compound & space group & theory & remark & r$_{33}$^el [pm/V] & r$_{42}$^el [pm/V] & r$_{23}$^el [pm/V] & r$_{13}$^el [pm/V] & r$_{51}$^el [pm/V] \\
\hline
Bi(HSeO3)(SeO3) & Cmc21 & r2SCAN and r2SCAN+rVV10 & signs depend on the cell's orientation & -0.96 & -0.34 & -0.31 & -0.15 & -0.19 \\